Task: estimate the DFT-r2SCAN result for NiP2 (Pnnm).
Answer: plasma energy 2.62 eV, rms band velocity at the Fermi level 4.29 ×10⁵ m/s, ρ·λ 35.7 ×10⁻¹⁶ Ω m², smallest principal plasma frequency 2.36 eV, ωp,max 2.83 eV and resistivity scaling figure of merit ρλ for the best axis 33.4 ×10⁻¹⁶ Ω m²

Task: estimate the DFT-r2SCAN result for CaNi2Si2 (P4/nmm).
Answer: plasma energy 5.11 eV, rms band velocity at the Fermi level 5.56 ×10⁵ m/s, ρ·λ 10.8 ×10⁻¹⁶ Ω m², smallest principal plasma frequency 3.71 eV, ωp,max 5.68 eV and resistivity scaling figure of merit ρλ for the best axis 8.35 ×10⁻¹⁶ Ω m²

Task: estimate the DFT-r2SCAN result for Mn (#229).
Answer: plasma energy 5.90 eV, rms band velocity at the Fermi level 5.30 ×10⁵ m/s and ρ·λ 7.70 ×10⁻¹⁶ Ω m²

Task: estimate the DFT-r2SCAN result for Cu1 Ir3 Y2 (#166).
Answer: plasma energy 3.97 eV, rms band velocity at the Fermi level 3.86 ×10⁵ m/s, ρ·λ 12.6 ×10⁻¹⁶ Ω m², smallest principal plasma frequency 3.96 eV, ωp,max 4.00 eV and resistivity scaling figure of merit ρλ for the best axis 12.5 ×10⁻¹⁶ Ω m²

Q: What does r2SCAN+rVV10 give for Bi5 Ca8 Sb1 (#82)?
A: The plasma energy is 1.92 eV, the rms band velocity at the Fermi level is 2.49 ×10⁵ m/s, the ρ·λ is 38.0 ×10⁻¹⁶ Ω m², the smallest principal plasma frequency is 1.87 eV, the ωp,max is 1.94 eV and the resistivity scaling figure of merit ρλ for the best axis is 36.9 ×10⁻¹⁶ Ω m².

Task: estimate the DFT-r2SCAN result for Al7 La8 Mg1 O24 (#221).
Answer: plasma energy 1.25 eV, rms band velocity at the Fermi level 1.32 ×10⁵ m/s and ρ·λ 44.2 ×10⁻¹⁶ Ω m²

Task: estimate the DFT-r2SCAN result for Bi1 Pd5 Pt6 (#71).
Answer: plasma energy 3.33 eV, rms band velocity at the Fermi level 2.24 ×10⁵ m/s, ρ·λ 11.3 ×10⁻¹⁶ Ω m², smallest principal plasma frequency 3.10 eV, ωp,max 3.56 eV and resistivity scaling figure of merit ρλ for the best axis 10.5 ×10⁻¹⁶ Ω m²

Q: What does DFT-r2SCAN give for C1 Rh1 Ti2 (#166)?
A: The plasma energy is 4.22 eV, the rms band velocity at the Fermi level is 3.80 ×10⁵ m/s, the ρ·λ is 11.3 ×10⁻¹⁶ Ω m², the smallest principal plasma frequency is 3.44 eV, the ωp,max is 4.57 eV and the resistivity scaling figure of merit ρλ for the best axis is 9.99 ×10⁻¹⁶ Ω m².

Q: What does DFT-r2SCAN give for Al1 Ga1 Sn2 Sr3 (#44)?
A: The plasma energy is 2.35 eV, the rms band velocity at the Fermi level is 4.85 ×10⁵ m/s, the ρ·λ is 45.6 ×10⁻¹⁶ Ω m², the smallest principal plasma frequency is 1.04 eV, the ωp,max is 2.88 eV and the resistivity scaling figure of merit ρλ for the best axis is 28.6 ×10⁻¹⁶ Ω m².

Q: What does DFT-r2SCAN give for Ca1 Cu1 In2 (#63)?
A: The plasma energy is 4.50 eV, the rms band velocity at the Fermi level is 7.70 ×10⁵ m/s, the ρ·λ is 19.9 ×10⁻¹⁶ Ω m², the smallest principal plasma frequency is 4.07 eV, the ωp,max is 5.05 eV and the resistivity scaling figure of merit ρλ for the best axis is 16.3 ×10⁻¹⁶ Ω m².

Task: estimate the DFT-r2SCAN result for In3 Mg2 Rh1 (#194).
Answer: plasma energy 5.20 eV, rms band velocity at the Fermi level 7.53 ×10⁵ m/s, ρ·λ 14.6 ×10⁻¹⁶ Ω m², smallest principal plasma frequency 4.85 eV, ωp,max 5.37 eV and resistivity scaling figure of merit ρλ for the best axis 14.0 ×10⁻¹⁶ Ω m²

Q: What does DFT-r2SCAN give for AgSn (P21/m)?
A: The plasma energy is 7.61 eV, the rms band velocity at the Fermi level is 11.6 ×10⁵ m/s, the ρ·λ is 10.4 ×10⁻¹⁶ Ω m², the smallest principal plasma frequency is 6.79 eV, the ωp,max is 8.70 eV and the resistivity scaling figure of merit ρλ for the best axis is 8.19 ×10⁻¹⁶ Ω m².

Task: estimate the DFT-r2SCAN result for Mo6 Ni1 Te8 (#1).
Answer: plasma energy 0.74 eV, rms band velocity at the Fermi level 1.64 ×10⁵ m/s, ρ·λ 160 ×10⁻¹⁶ Ω m², smallest principal plasma frequency 0.51 eV, ωp,max 0.99 eV and resistivity scaling figure of merit ρλ for the best axis 96.7 ×10⁻¹⁶ Ω m²

Task: estimate the DFT-r2SCAN result for L21 CeCu2In.
Answer: plasma energy 3.27 eV, rms band velocity at the Fermi level 2.94 ×10⁵ m/s, ρ·λ 20.8 ×10⁻¹⁶ Ω m² and degree of transport spin polarisation -54 %

Q: What does DFT-r2SCAN give for Cu2 La1 Si1 (#194)?
A: The plasma energy is 4.18 eV, the rms band velocity at the Fermi level is 5.68 ×10⁵ m/s, the ρ·λ is 17.3 ×10⁻¹⁶ Ω m², the smallest principal plasma frequency is 3.40 eV, the ωp,max is 4.52 eV and the resistivity scaling figure of merit ρλ for the best axis is 15.9 ×10⁻¹⁶ Ω m².

Q: What does DFT-r2SCAN give for Ga5 Si1 Sr5 (#187)?
A: The plasma energy is 2.53 eV, the rms band velocity at the Fermi level is 4.47 ×10⁵ m/s, the ρ·λ is 36.1 ×10⁻¹⁶ Ω m², the smallest principal plasma frequency is 2.05 eV, the ωp,max is 2.74 eV and the resistivity scaling figure of merit ρλ for the best axis is 31.8 ×10⁻¹⁶ Ω m².

Task: estimate the r2SCAN+rVV10 result for S8 Sb3 Te2 (#12).
Answer: plasma energy 2.49 eV, rms band velocity at the Fermi level 6.32 ×10⁵ m/s, ρ·λ 52.4 ×10⁻¹⁶ Ω m², smallest principal plasma frequency 0.50 eV, ωp,max 3.86 eV and resistivity scaling figure of merit ρλ for the best axis 22.6 ×10⁻¹⁶ Ω m²

Q: What does DFT-r2SCAN give for Ga3 Mg3 Sn1 (#65)?
A: The plasma energy is 5.15 eV, the rms band velocity at the Fermi level is 8.17 ×10⁵ m/s, the ρ·λ is 16.7 ×10⁻¹⁶ Ω m², the smallest principal plasma frequency is 4.53 eV, the ωp,max is 5.74 eV and the resistivity scaling figure of merit ρλ for the best axis is 14.4 ×10⁻¹⁶ Ω m².

Q: What does DFT-r2SCAN give for Mn1 Na2 S4 Ti1 (#10)?
A: The plasma energy is 1.11 eV, the rms band velocity at the Fermi level is 2.24 ×10⁵ m/s, the ρ·λ is 98.0 ×10⁻¹⁶ Ω m², the smallest principal plasma frequency is 0.46 eV, the ωp,max is 1.48 eV and the resistivity scaling figure of merit ρλ for the best axis is 56.7 ×10⁻¹⁶ Ω m².

Q: What does DFT-r2SCAN give for Al1 Ba1 Mg1 (#62)?
A: The plasma energy is 2.85 eV, the rms band velocity at the Fermi level is 3.12 ×10⁵ m/s, the ρ·λ is 21.1 ×10⁻¹⁶ Ω m², the smallest principal plasma frequency is 2.61 eV, the ωp,max is 2.97 eV and the resistivity scaling figure of merit ρλ for the best axis is 18.6 ×10⁻¹⁶ Ω m².

Q: What does DFT-r2SCAN give for Hf1 Rh1 Ru1 Sc1 (#216)?
A: The plasma energy is 3.61 eV, the rms band velocity at the Fermi level is 5.60 ×10⁵ m/s and the ρ·λ is 22.8 ×10⁻¹⁶ Ω m².

Q: What does DFT-r2SCAN give for Ga1 Sb1 Ti4 (#124)?
A: The plasma energy is 2.41 eV, the rms band velocity at the Fermi level is 2.72 ×10⁵ m/s, the ρ·λ is 24.0 ×10⁻¹⁶ Ω m², the smallest principal plasma frequency is 2.28 eV, the ωp,max is 2.63 eV and the resistivity scaling figure of merit ρλ for the best axis is 20.6 ×10⁻¹⁶ Ω m².

Task: estimate the DFT-r2SCAN result for As2 Mn1 Sr1 (#129).
Answer: plasma energy 3.31 eV, rms band velocity at the Fermi level 6.92 ×10⁵ m/s, ρ·λ 48.9 ×10⁻¹⁶ Ω m², smallest principal plasma frequency 0.17 eV, ωp,max 4.06 eV and resistivity scaling figure of merit ρλ for the best axis 33.0 ×10⁻¹⁶ Ω m²

Q: What does DFT-r2SCAN give for Ag1 Ba6 Pd1 Pt2 (#146)?
A: The plasma energy is 2.08 eV, the rms band velocity at the Fermi level is 3.16 ×10⁵ m/s, the ρ·λ is 39.6 ×10⁻¹⁶ Ω m², the smallest principal plasma frequency is 1.99 eV, the ωp,max is 2.26 eV and the resistivity scaling figure of merit ρλ for the best axis is 35.7 ×10⁻¹⁶ Ω m².

Q: What does DFT-r2SCAN give for Cu1 P2 Sn1 (#122)?
A: The plasma energy is 4.40 eV, the rms band velocity at the Fermi level is 5.29 ×10⁵ m/s, the ρ·λ is 15.0 ×10⁻¹⁶ Ω m², the smallest principal plasma frequency is 4.28 eV, the ωp,max is 4.64 eV and the resistivity scaling figure of merit ρλ for the best axis is 14.1 ×10⁻¹⁶ Ω m².

Q: What does DFT-r2SCAN give for Ti11Co4Pd9 (Cmmm)?
A: The plasma energy is 2.26 eV, the rms band velocity at the Fermi level is 1.97 ×10⁵ m/s, the ρ·λ is 21.1 ×10⁻¹⁶ Ω m², the smallest principal plasma frequency is 2.05 eV, the ωp,max is 2.50 eV and the resistivity scaling figure of merit ρλ for the best axis is 18.1 ×10⁻¹⁶ Ω m².

Task: estimate the DFT-r2SCAN result for Ir1 La2 Rh3 Si4 (#115).
Answer: plasma energy 4.00 eV, rms band velocity at the Fermi level 4.97 ×10⁵ m/s, ρ·λ 17.3 ×10⁻¹⁶ Ω m², smallest principal plasma frequency 3.34 eV, ωp,max 5.07 eV and resistivity scaling figure of merit ρλ for the best axis 11.8 ×10⁻¹⁶ Ω m²

Q: What does DFT-r2SCAN give for Sc4Cu3Au2 (C2/m)?
A: The plasma energy is 3.59 eV, the rms band velocity at the Fermi level is 3.94 ×10⁵ m/s, the ρ·λ is 16.2 ×10⁻¹⁶ Ω m², the smallest principal plasma frequency is 3.19 eV, the ωp,max is 4.14 eV and the resistivity scaling figure of merit ρλ for the best axis is 12.4 ×10⁻¹⁶ Ω m².

Q: What does DFT-r2SCAN give for Mo4 V3 W1 (#123)?
A: The plasma energy is 7.27 eV, the rms band velocity at the Fermi level is 7.62 ×10⁵ m/s, the ρ·λ is 7.49 ×10⁻¹⁶ Ω m², the smallest principal plasma frequency is 7.11 eV, the ωp,max is 7.56 eV and the resistivity scaling figure of merit ρλ for the best axis is 6.94 ×10⁻¹⁶ Ω m².

Q: What does DFT-r2SCAN give for Ge1 P1 Pt6 Sr2 (#59)?
A: The plasma energy is 3.36 eV, the rms band velocity at the Fermi level is 4.55 ×10⁵ m/s, the ρ·λ is 21.8 ×10⁻¹⁶ Ω m², the smallest principal plasma frequency is 2.93 eV, the ωp,max is 3.61 eV and the resistivity scaling figure of merit ρλ for the best axis is 18.4 ×10⁻¹⁶ Ω m².

Task: estimate the r2SCAN+rVV10 result for As1 La6 P2 S3 (#12).
Answer: plasma energy 4.04 eV, rms band velocity at the Fermi level 6.81 ×10⁵ m/s, ρ·λ 21.2 ×10⁻¹⁶ Ω m², smallest principal plasma frequency 3.91 eV, ωp,max 4.23 eV and resistivity scaling figure of merit ρλ for the best axis 19.6 ×10⁻¹⁶ Ω m²

Q: What does DFT-r2SCAN give for B4 V1 W2 (#71)?
A: The plasma energy is 4.73 eV, the rms band velocity at the Fermi level is 5.07 ×10⁵ m/s, the ρ·λ is 12.1 ×10⁻¹⁶ Ω m², the smallest principal plasma frequency is 4.14 eV, the ωp,max is 5.15 eV and the resistivity scaling figure of merit ρλ for the best axis is 10.6 ×10⁻¹⁶ Ω m².